HSE06 hybrid DFT predicts that P on the O site in glassy N40O20Si40 (remark: this method failed its lab check in oxides; a learned potential made the glass) has a site-to-site spread (1σ) of the (+1/0) transition level above the valence band maximum of 0.52 eV, a site-to-site spread (1σ) of the (0/-1) transition level above the valence band maximum of 0.69 eV and a site-to-site spread (1σ) of the (+1/-1) transition level above the valence band maximum of 0.55 eV.